formula  space group  functional  result  observed
TlSnF3  Pc  r²SCAN+rVV10  density 6.73 g/cm³; energy above competing phases 7 meV/atom; cohesive energy 3.95 eV/atom  -
Mg2Co12P7  P-6  r2SCAN  density 6.85 g/cm³; energy above competing phases -29 meV/atom; cohesive energy 4.52 eV/atom; states at Fermi level 0.42 per eV per atom  -
rubidium fluoride  Pm-3m  PBE  density 4.20 g/cm³; energy above competing phases 99 meV/atom; cohesive energy 3.52 eV/atom  RbF (Fm-3m): cohesive energy = 171.5 kcal/mol, or 3.718 eV per atom; RbF (rock-salt, Fm-3m): density = 3.74 g/cm³
Li3LaAs2  P-3m1  PBE  density 4.44 g/cm³; energy above competing phases -26 meV/atom; cohesive energy 3.53 eV/atom  -
VFe3Ni4  Fmmm  r²SCAN+rVV10  density 8.41 g/cm³; energy above competing phases 34 meV/atom; cohesive energy 5.03 eV/atom; states at Fermi level 0.52 per eV per atom  -
Sr3Ti3O6(BO3)2  P-62m  r2SCAN  density 4.25 g/cm³; cohesive energy 6.50 eV/atom  -
AgAuTe  Pc  r²SCAN+rVV10  density 9.76 g/cm³; cohesive energy 3.23 eV/atom  -
CaTi4O9  I-4  r2SCAN  density 3.95 g/cm³; energy above competing phases 108 meV/atom; cohesive energy 6.58 eV/atom  -
MnFe3Ir3Pd  C2/m  r2SCAN  density 13.72 g/cm³; cohesive energy 5.55 eV/atom; states at Fermi level 0.338 per eV per atom  -
vanadium oxydibromide  Imm2  PBE  density 3.71 g/cm³; energy above competing phases -23 meV/atom; cohesive energy 4.23 eV/atom  -
Ba2MgGe2  P4/mbm  r2SCAN  density 4.73 g/cm³; energy above competing phases 196 meV/atom; cohesive energy 3.19 eV/atom; states at Fermi level 0.65 per eV per atom  -
HfNb3GaC3  P3m1  r2SCAN  density 8.89 g/cm³; energy above competing phases -18 meV/atom; cohesive energy 7.19 eV/atom; states at Fermi level 0.08 per eV per atom  -
germanium dichloride  Pnma  r2SCAN  density 2.94 g/cm³; cohesive energy 3.02 eV/atom  -
BaCrFeAs2  I-4m2  PBE  density 6.10 g/cm³; energy above competing phases 3 meV/atom; cohesive energy 3.92 eV/atom; states at Fermi level 0.80 per eV per atom  -
Sc3AlO  P63/mmc  r²SCAN+rVV10  density 3.53 g/cm³; energy above competing phases -42 meV/atom; cohesive energy 5.44 eV/atom; states at Fermi level 0.53 per eV per atom  -
aluminum thiophosphate  P222  rev-vdW-DF2  density 2.06 g/cm³; energy above competing phases 26 meV/atom  -
Pb2HgO3  C2/c  r²SCAN+rVV10  density 9.25 g/cm³; cohesive energy 3.57 eV/atom  -
MnFe2AlO4(OH)4  P21  r2SCAN  density 4.25 g/cm³; energy above competing phases 35 meV/atom; cohesive energy 4.76 eV/atom  -
Ba2Cu2ThS5  C2/m  r2SCAN  density 5.49 g/cm³; energy above competing phases -48 meV/atom; cohesive energy 5.07 eV/atom  -
aluminum iodide  C2/m  r²SCAN+D4  density 4.05 g/cm³  AlI3 (P21/c): density = 3.98 g/cm³ (288 to 298 K)
Ti2Nb3S2  I4/mmm  r2SCAN  density 6.03 g/cm³; energy above competing phases 66 meV/atom; cohesive energy 5.82 eV/atom; states at Fermi level 0.62 per eV per atom  -
K4SrSi3O9  Ama2  r2SCAN  density 3.01 g/cm³; energy above competing phases -14 meV/atom; cohesive energy 5.40 eV/atom  -
potassium dititanate  C2/m  r²SCAN+rVV10  density 3.05 g/cm³; energy above competing phases 12 meV/atom; cohesive energy 5.83 eV/atom  -
potassium dithiomolybdate  C2/c  r²SCAN+rVV10  density 2.86 g/cm³; energy above competing phases -5 meV/atom; cohesive energy 4.53 eV/atom  -
LaNi2Ge2  I4/mmm  PBEsol  density 7.90 g/cm³; states at Fermi level 0.84 per eV per atom  -
LiSbO3  R3c  PBE  density 5.50 g/cm³; energy above competing phases 38 meV/atom; cohesive energy 4.35 eV/atom  -
YNi6Sn2  P6mm  r2SCAN  density 8.43 g/cm³; energy above competing phases 46 meV/atom; cohesive energy 4.55 eV/atom; states at Fermi level 0.80 per eV per atom  -
CsKBe2O3  Fmm2  r2SCAN  density 3.46 g/cm³; energy above competing phases 35 meV/atom; cohesive energy 4.78 eV/atom  -
Ni3HgN  Pm-3m  r²SCAN+rVV10  density 11.63 g/cm³; energy above competing phases -54 meV/atom; cohesive energy 4.12 eV/atom; states at Fermi level 0.48 per eV per atom  -
RbTa(PO4)2  R-3  r2SCAN  density 4.07 g/cm³; energy above competing phases 5 meV/atom; cohesive energy 5.85 eV/atom  -
NaPd2O4  R-3m  r2SCAN  density 6.33 g/cm³; cohesive energy 3.65 eV/atom; states at Fermi level 0.48 per eV per atom  -
Cs2AgNbS4  Fddd  r²SCAN+rVV10  density 3.95 g/cm³; energy above competing phases 12 meV/atom; cohesive energy 4.20 eV/atom  -